DFT results

Task: estimate the PBEsol+D3(BJ) result for Sr2CaAl (space group P4mm).
Answer: cell volume 142.7 Å³ and number of formula units Z 1

Task: estimate the r2SCAN+U+rVV10 result for MgV2Cl6 (space group C2/m).
Answer: cell volume 391.0 Å³, number of atoms in the cell 18 and volume per atom 21.72 Å³

Task: estimate the MACE-MPA-0+D3(BJ) (machine-learned potential) result for Mg2Zn4In3GaO12 (space group Pm, no. 6).
Answer: cell volume (22 atoms) 277.4 Å³

Task: estimate the MACE-MPA-0 (machine-learned potential) result for intermetallic ScPt2Ga (space group Cmcm, no. 63).
Answer: cell volume (Z = 4) 269.9 Å³ and volume per atom 16.87 Å³